{"formula": "triclinic Cs₂TlTiBr₆", "sg": "P-1, No. 2", "xc": "r2SCAN+U+rVV10", "electron density-of-states effective mass [mₑ]": 2.0, "effective density of states for electrons at T = 300 K [cm⁻³]": 7.4e+19, "energy distance to the next-lowest conduction band with the same spin orientation [eV]": 0.08, "absolute energy difference between the majority- and minority-spin conduction band edges [eV]": 0.68, "effective mass of a hole (m*h) [mₑ]": 6.1, "m*_DOS,h [mₑ]": 2.9}
{"formula": "orthorhombic Rb₂LiBaBr₅", "sg": "Cmc2₁, No. 36", "xc": "r2SCAN+rVV10", "electron density-of-states effective mass [mₑ]": 1.5, "effective density of states for electrons at T = 300 K [cm⁻³]": 4.4e+19, "energy separation between the two lowest conduction bands [eV]": 0.15, "effective mass of a hole (m*h) [mₑ]": 10, "m*_DOS,h [mₑ]": 8.6, "Nv at 300 K [cm⁻³]": 6.3e+20}
{"formula": "orthorhombic BaTi₄O₉", "sg": "Pmmn, No. 59", "xc": "DFT (r2SCAN)", "electron density-of-states effective mass [mₑ]": 2.9, "effective density of states for electrons at T = 300 K [cm⁻³]": 1.2e+20, "energy separation between the two lowest conduction bands [eV]": 0.00, "effective mass of a hole (m*h) [mₑ]": 5.9, "m*_DOS,h [mₑ]": 8.6, "Nv at 300 K [cm⁻³]": 6.3e+20}
{"formula": "orthorhombic Rb₂MoO₂F₄", "sg": "Ama2, No. 40", "xc": "DFT (r2SCAN)", "electron density-of-states effective mass [mₑ]": 14, "effective density of states for electrons at T = 300 K [cm⁻³]": 1.3e+21, "energy separation between the two lowest conduction bands [eV]": 0.00, "effective mass of a hole (m*h) [mₑ]": 12, "m*_DOS,h [mₑ]": 15, "Nv at 300 K [cm⁻³]": 1.5e+21}
{"formula": "Cs3AgCo2Cl8", "sg": "P-3m1", "xc": "r2SCAN+U+rVV10", "electron density-of-states effective mass [mₑ]": 4.7, "effective density of states for electrons at T = 300 K [cm⁻³]": 2.5e+20, "energy distance to the next-lowest conduction band with the same spin orientation [eV]": 0.09, "effective mass of a hole (m*h) [mₑ]": 3.5, "m*_DOS,h [mₑ]": 5.4, "Nv at 300 K [cm⁻³]": 3.2e+20}
{"formula": "monoclinic Na₃La₂CeS₆", "sg": "C2/m, No. 12", "xc": "r2SCAN+rVV10", "electron density-of-states effective mass [mₑ]": 1.2, "effective density of states for electrons at T = 300 K [cm⁻³]": 3.5e+19, "energy distance to the next-lowest conduction band with the same spin orientation [eV]": 0.09, "absolute energy difference between the majority- and minority-spin conduction band edges [eV]": 0.06, "m*_DOS,h [mₑ]": 20, "Nv at 300 K [cm⁻³]": 2.2e+21}
{"formula": "hexagonal Na₂ReO₃", "sg": "P6₃/mcm, No. 193", "xc": "DFT (r2SCAN)", "electron density-of-states effective mass [mₑ]": 8.7, "effective density of states for electrons at T = 300 K [cm⁻³]": 6.4e+20, "energy separation between the two lowest conduction bands [eV]": 0.28, "effective mass of a hole (m*h) [mₑ]": 3.5, "m*_DOS,h [mₑ]": 7.0, "Nv at 300 K [cm⁻³]": 4.7e+20}
{"formula": "rhombohedral AgRuO₃", "sg": "R-3, No. 148", "xc": "DFT (r2SCAN)", "electron density-of-states effective mass [mₑ]": 12, "effective density of states for electrons at T = 300 K [cm⁻³]": 1e+21, "energy distance to the next-lowest conduction band with the same spin orientation [eV]": 0.06, "effective mass of a hole (m*h) [mₑ]": 1.3, "m*_DOS,h [mₑ]": 4.9, "Nv at 300 K [cm⁻³]": 2.7e+20}
{"formula": "Ba3CeTiS6", "sg": "R-3c", "xc": "r2SCAN+rVV10", "electron density-of-states effective mass [mₑ]": 3.2, "effective density of states for electrons at T = 300 K [cm⁻³]": 1.4e+20, "energy distance to the next-lowest conduction band with the same spin orientation [eV]": 0.00, "absolute energy difference between the majority- and minority-spin conduction band edges [eV]": 0.04, "effective mass of a hole (m*h) [mₑ]": 7.2, "m*_DOS,h [mₑ]": 7.0}
{"formula": "KTl2AuO2", "sg": "Pnnm", "xc": "r2SCAN+rVV10", "electron density-of-states effective mass [mₑ]": 0.68, "effective density of states for electrons at T = 300 K [cm⁻³]": 1.4e+19, "energy separation between the two lowest conduction bands [eV]": 0.68, "effective mass of a hole (m*h) [mₑ]": 1.5, "m*_DOS,h [mₑ]": 3.4, "Nv at 300 K [cm⁻³]": 1.6e+20}
{"formula": "orthorhombic ordered BaSe₀.₇₅S₀.₂₅", "sg": "Pmmm, No. 47", "xc": "r2SCAN+rVV10", "electron density-of-states effective mass [mₑ]": 0.98, "effective density of states for electrons at T = 300 K [cm⁻³]": 2.4e+19, "energy separation between the two lowest conduction bands [eV]": 0.00, "effective mass of a hole (m*h) [mₑ]": 0.85, "m*_DOS,h [mₑ]": 2.1, "Nv at 300 K [cm⁻³]": 7.8e+19}
{"formula": "rhombohedral KAg₂CrCl₆", "sg": "R3, No. 146", "xc": "r2SCAN+U+rVV10", "electron density-of-states effective mass [mₑ]": 14, "effective density of states for electrons at T = 300 K [cm⁻³]": 1.2e+21, "energy distance to the next-lowest conduction band with the same spin orientation [eV]": 0.02, "absolute energy difference between the majority- and minority-spin conduction band edges [eV]": 1.21, "effective mass of a hole (m*h) [mₑ]": 3.2, "m*_DOS,h [mₑ]": 6.9}
{"formula": "trigonal Na₂SnBr₆", "sg": "P-31m, No. 162", "xc": "r2SCAN+rVV10", "electron density-of-states effective mass [mₑ]": 0.66, "effective density of states for electrons at T = 300 K [cm⁻³]": 1.3e+19, "energy separation between the two lowest conduction bands [eV]": 3.81, "effective mass of a hole (m*h) [mₑ]": 2.5, "m*_DOS,h [mₑ]": 4.5, "Nv at 300 K [cm⁻³]": 2.4e+20}
{"formula": "α-KAl(NH₂)₄", "xc": "DFT (r2SCAN)", "electron density-of-states effective mass [mₑ]": 0.49, "effective density of states for electrons at T = 300 K [cm⁻³]": 8.7e+18, "energy separation between the two lowest conduction bands [eV]": 1.34, "effective mass of a hole (m*h) [mₑ]": 3.8, "m*_DOS,h [mₑ]": 3.7, "Nv at 300 K [cm⁻³]": 1.8e+20}
{"formula": "Y3AlS6", "sg": "Cmc21", "xc": "DFT (r2SCAN)", "electron density-of-states effective mass [mₑ]": 1.3, "effective density of states for electrons at T = 300 K [cm⁻³]": 3.5e+19, "energy separation between the two lowest conduction bands [eV]": 0.54, "effective mass of a hole (m*h) [mₑ]": 1.7, "m*_DOS,h [mₑ]": 5.1, "Nv at 300 K [cm⁻³]": 2.9e+20}
{"formula": "cubic Ba₂PuZrO₆", "sg": "Fm-3m, No. 225", "xc": "DFT (r2SCAN)", "electron density-of-states effective mass [mₑ]": 40, "effective density of states for electrons at T = 300 K [cm⁻³]": 6.3e+21, "energy distance to the next-lowest conduction band with the same spin orientation [eV]": 0.00, "m*_DOS,h [mₑ]": 37, "Nv at 300 K [cm⁻³]": 5.6e+21, "energy offset ΔE to the next same-spin valence band [eV]": 0.24}